compound  space group  method  result
tetragonal Ta3NbW4  #107  r2SCAN meta-GGA  unit cell volume 270.1 Å³; number of formula units Z 2
β-Er2Si2O7  -  CHGNet 0.3.0+D3(BJ) (machine-learned potential)  unit cell volume 282.7 Å³; number of formula units Z 2
tetragonal K2O  #139  HSE06 hybrid DFT  unit cell volume (Z = 8) 1097 Å³; volume per atom 45.71 Å³
tetragonal Li4GeO4  #114  r2SCAN meta-GGA  unit cell volume 165.8 Å³; number of atoms in the cell 18